glassy Ge–O (33.3 at.% Ge and 66.7 at.% O), Ir<sub>Ge</sub>, mean over sites
functional: HSE06 hybrid DFT
remark: this method missed its lab check; a learned potential made the glass
vertical transition level (-1 → 0) relative to the valence band maximum: 2.42 eV
vertical charge transition level below the CBM, charge -1 to 0: 2.81 eV
vertical transition level (-2 → -1) relative to the valence band maximum: 3.09 eV
vertical charge transition level below the CBM, charge -2 to -1: 2.14 eV

glassy In–O (40 at.% In and 60 at.% O), Ag<sub>In</sub>, mean over sites
functional: HSE06 hybrid DFT
remark: this method missed its lab check; a learned potential made the glass; often inside a band
vertical transition level (+1 → 0) relative to the valence band maximum: 2.07 eV
vertical charge transition level below the CBM, charge +1 to 0: 0.05 eV
vertical transition level (0 → +1) relative to the valence band maximum: -0.04 eV
vertical charge transition level below the CBM, charge 0 to +1: 2.22 eV
vertical transition level (0 → -1) relative to the valence band maximum: 2.57 eV
vertical charge transition level below the CBM, charge 0 to -1: -0.46 eV

amorphous Si4O5N2, Fe on Si's site, mean over sites
functional: HSE06 hybrid DFT
remark: this method missed its lab check in oxides; a learned potential made the glass; HSE06 spreads holes too much in silica; often inside a band
vertical transition level (-1 → -2) relative to the valence band maximum: 5.40 eV
vertical charge transition level below the CBM, charge -1 to -2: 0.05 eV

amorphous Al2O3, Ba on Al's site, mean over sites
functional: HSE06 hybrid DFT
remark: this method missed its lab check; a learned potential made the glass; only 2 of 6 sites gave a value
vertical transition level (-1 → 0) relative to the valence band maximum: -0.10 eV
vertical charge transition level below the CBM, charge -1 to 0: 5.39 eV

glassy Zr–Al–O (18.2 at.% Zr, 18.2 at.% Al and 63.6 at.% O), Si<sub>O</sub>, mean over sites
functional: HSE06 hybrid DFT
remark: this method missed its lab check; a learned potential made the glass
vertical transition level (-1 → 0) relative to the valence band maximum: 3.32 eV
vertical charge transition level below the CBM, charge -1 to 0: 1.92 eV
vertical transition level (-2 → -1) relative to the valence band maximum: 3.05 eV
vertical charge transition level below the CBM, charge -2 to -1: 2.22 eV

glassy Al–Mg–O (28.6 at.% Al, 14.3 at.% Mg and 57.1 at.% O), Va<sub>O</sub>, mean over sites
functional: HSE06 hybrid DFT
remark: this method missed its lab check; a learned potential made the glass
vertical transition level (-1 → 0) relative to the valence band maximum: 3.49 eV
vertical charge transition level below the CBM, charge -1 to 0: 1.72 eV
vertical transition level (-2 → -1) relative to the valence band maximum: 3.66 eV
vertical charge transition level below the CBM, charge -2 to -1: 1.57 eV

glassy Zr–O (33.3 at.% Zr and 66.7 at.% O), Pt<sub>Zr</sub>, mean over sites
functional: HSE06 hybrid DFT
remark: this method missed its lab check; a learned potential made the glass; often inside a band
vertical transition level (-3 → -4) relative to the valence band maximum: 5.25 eV
vertical charge transition level below the CBM, charge -3 to -4: 0.01 eV

glassy La–O (40 at.% La and 60 at.% O), P<sub>O</sub>, mean over sites
functional: HSE06 hybrid DFT
remark: this method missed its lab check; a learned potential made the glass; only 2 of 4 sites gave a value; often inside a band
vertical transition level (+1 → 0) relative to the valence band maximum: 4.91 eV
vertical charge transition level below the CBM, charge +1 to 0: -0.04 eV

glassy Ta–O (28.6 at.% Ta and 71.4 at.% O), Va<sub>O</sub>, mean over sites
functional: HSE06 hybrid DFT
remark: this method missed its lab check; a learned potential made the glass; only 3 of 12 sites gave a value
vertical transition level (+1 → 0) relative to the valence band maximum: 4.89 eV
vertical charge transition level below the CBM, charge +1 to 0: 0.03 eV

glassy Te–O (33.3 at.% Te and 66.7 at.% O), N<sub>i</sub>, mean over sites
functional: HSE06 hybrid DFT
remark: this method missed its lab check; a learned potential made the glass; only 1 of 6 sites gave a value
vertical transition level (-1 → -2) relative to the valence band maximum: 4.05 eV
vertical charge transition level below the CBM, charge -1 to -2: -0.17 eV

glassy Al–N (50 at.% Al and 50 at.% N), Ag<sub>i</sub>, mean over sites
functional: HSE06 hybrid DFT
remark: this method missed its lab check in oxides; a learned potential made the glass; only 1 of 6 sites gave a value
vertical transition level (+1 → 0) relative to the valence band maximum: 3.87 eV
vertical charge transition level below the CBM, charge +1 to 0: -0.14 eV

amorphous ZnSnO3, O vacancy, mean over sites
functional: HSE06 hybrid DFT
remark: this method missed its lab check; a learned potential made the glass; only 3 of 6 sites gave a value; often inside a band
vertical transition level (+1 → 0) relative to the valence band maximum: 2.96 eV
vertical charge transition level below the CBM, charge +1 to 0: -0.40 eV

amorphous TiO2, Bi on Ti's site, mean over sites
functional: HSE06 hybrid DFT
remark: this method missed its lab check; a learned potential made the glass
vertical transition level (+1 → 0) relative to the valence band maximum: 3.42 eV
vertical charge transition level below the CBM, charge +1 to 0: 0.82 eV
vertical transition level (0 → +1) relative to the valence band maximum: 0.99 eV
vertical charge transition level below the CBM, charge 0 to +1: 3.25 eV
vertical transition level (0 → -1) relative to the valence band maximum: 2.77 eV
vertical charge transition level below the CBM, charge 0 to -1: 1.47 eV

glassy Si–O (33.3 at.% Si and 66.7 at.% O), Os<sub>Si</sub>, mean over sites
functional: HSE06 hybrid DFT
remark: this method missed its lab check; a learned potential made the glass; HSE06 spreads holes too much in silica; often inside a band
vertical transition level (+1 → +2) relative to the valence band maximum: -0.70 eV
vertical charge transition level below the CBM, charge +1 to +2: 8.19 eV
vertical transition level (-1 → -2) relative to the valence band maximum: 8.52 eV
vertical charge transition level below the CBM, charge -1 to -2: -1.04 eV

glassy Hf–Si–O (16.7 at.% Hf, 16.7 at.% Si and 66.7 at.% O), vanadium dopant on a Hf site, mean over sites
functional: HSE06 hybrid DFT
remark: this method missed its lab check; a learned potential made the glass
vertical transition level (-1 → 0) relative to the valence band maximum: 1.78 eV
vertical charge transition level below the CBM, charge -1 to 0: 4.16 eV
vertical transition level (-1 → -2) relative to the valence band maximum: 6.05 eV
vertical charge transition level below the CBM, charge -1 to -2: -0.13 eV
vertical transition level (-2 → -1) relative to the valence band maximum: 3.64 eV
vertical charge transition level below the CBM, charge -2 to -1: 2.29 eV

glassy Al–Hf–O (25 at.% Al, 12.5 at.% Hf and 62.5 at.% O), In<sub>Al</sub>, mean over sites
functional: HSE06 hybrid DFT
remark: this method missed its lab check; a learned potential made the glass; only 2 of 6 sites gave a value
vertical transition level (+1 → 0) relative to the valence band maximum: 2.47 eV
vertical charge transition level below the CBM, charge +1 to 0: 3.28 eV
vertical transition level (0 → +1) relative to the valence band maximum: -0.31 eV
vertical charge transition level below the CBM, charge 0 to +1: 6.05 eV